Simulation summary

GGA-PBE predicts that orthorhombic Zn2Cd2S3Se (space group Pmm2) has a conventional cell volume of 190.7 Å³, a number of formula units Z of 1 and a volume per atom of 23.84 Å³. GGA-PBEsol gives monoclinic Al2Hg5 (space group C2/c) a conventional cell volume (28 atoms) of 624.1 Å³ and a volume per atom of 22.29 Å³.